DFT results

We ran vdW-DF3-opt2 on CaYZn4 (Immm, No. 71) and found that its volume of the conventional unit cell (Z = 2) is 240.3 Å³.
We ran GGA-PBE on Ti2PtZn (P4mm, No. 99) and found that its volume of the conventional unit cell is 63.12 Å³, its number of atoms in the cell is 4 and its volume per atom is 15.78 Å³.
When CsTlO2 (C2/c, No. 15) is calculated with r²SCAN, the volume of the conventional unit cell is 1422 Å³ and the number of atoms in the cell is 64.
We ran MACE-MPA-0 (machine-learned potential) on HfZrGeSi (P4/mmm) and found that its volume of the conventional unit cell is 78.75 Å³ and its number of atoms in the cell is 4.